DFT results

When HfAg2TeO6 (R3, rhombohedral) is calculated with r2SCAN + SOC (remark: The undoped crystal's own electrons and holes change the coefficient by 10 μV/K or more up to 10¹⁹ per cm³ at 900 K, and the second set's often at heavier doping and lower temperature too. Those values, of which some even have their sign reversed, hang on the gap, and on giving electrons and holes the same relaxation time. r2SCAN usually makes a gap too narrow. HSE06 gives these bands a gap of 2.31 eV), the intrinsic Saa(900 K) is -592 uV/K and the Sc (undoped, 900 K) is -460 uV/K.